Calculated properties

Compound & Symmetry & Case & Theory & Result & observed \\
\hline
CsCeF5 & Immm & - & HSE06 & theoretical least direct gap 5.25 eV; theoretical band gap with spin-orbit coupling 5.07 eV; theoretical least direct gap with spin-orbit coupling 5.11 eV & - \\
La8As5P & I-4 & - & r2SCAN+rVV10 & elastic constant (C16) -0.1 GPa & - \\
PdRuTe4 & P21/c & - & r2SCAN & electrons per atom (filled shells, Pd 4d) 9.2; band centre from the Fermi level (filled shells, Pd 4d) -3.51 eV; electrons per atom (filled shells, Ru 4d) 7.5; band centre from the Fermi level (filled shells, Ru 4d) -2.56 eV; electrons per atom (filled shells, Te 5s) 1.8; band centre from the Fermi level (filled shells, Te 5s) -12.13 eV & - \\
Ca2Ti2SnO8 & C2/m & - & r2SCAN & shear modulus 44.1 GPa; Young's modulus 119 GPa; Poisson ratio 0.35; density 4.19 g/cm³; hydrostatic bulk modulus 128 GPa; universal anisotropy index 2.4 & - \\
LaPdMnGe2 & I-4m2 & +1% (110) biaxial strain & PBEsol+DMFT & largest lasting moment of a d shell in the paramagnet 3.544 μB; largest instantaneous moment of a d shell 3.692 μB & - \\
Sc5AgIn4 & P4/mmm & - & r2SCAN & elastic constant (C11) 92.9 GPa; elastic constant (C12) 58.3 GPa; elastic constant (C13) 67.5 GPa; elastic constant (C33) 93.8 GPa; elastic constant (C44) 60.9 GPa; elastic constant (C66) 51.2 GPa & - \\
BeSe & P63/mmc & - & r2SCAN & bulk modulus 93 GPa & BeSe (F-43m): bulk modulus = 92.2 GPa \\
NaHfO(PO4) & C2/c & - & HSE06 & theoretical band gap 6.39 eV & - \\
TaNi6Al & P4/mmm & - & r2SCAN & electrons per atom (filled shells, Ta 5d) 4.1; band centre from the Fermi level (filled shells, Ta 5d) -3.79 eV; electrons per atom (filled shells, Ni 3d) 8.9; band centre from the Fermi level (filled shells, Ni 3d) -2.27 eV; electrons per atom (filled shells, Al 3p) 2.5; band centre from the Fermi level (filled shells, Al 3p) -4.41 eV & - \\
Hf2RhAu6 & C2/m & - & r2SCAN & interband ε2 (3 eV) 17; interband ε2 (5 eV) 8.7 & - \\
La2ScZrO & P4/mmm & - & r2SCAN & mean Bader charge (La) 0.69 e; mean Bader charge (Sc) 0.98 e; mean Bader charge (Zr) -0.89 e; mean Bader charge (O) -1.47 e & - \\
Y3SeS2 & Immm & - & r2SCAN & elastic constant (C11) 150 GPa; elastic constant (C12) 27.0 GPa; elastic constant (C13) 102 GPa; elastic constant (C22) 230 GPa; elastic constant (C23) 27.2 GPa; elastic constant (C33) 151 GPa & - \\
CsBiO3 & R-3 & - & r2SCAN shifted to the HSE06 gap & refractive index at 589 nm (across c) 2.13; refractive index at 589 nm (along c) 2.04 & - \\
Ba2Si5N8 & Pmn21 & (001)-oriented surface, Si termination above Ba, from the bulk band edges & HSE06 & surface electron affinity -0.41 eV & - \\
Ni6GaSe2 & I4mm & - & r2SCAN & volume 13.1 Å³ per atom & - \\
Al5P2As3 & Imm2 & fixed Ga5P2As3 cell & r2SCAN0 & theoretical band gap 2.95 eV & - \\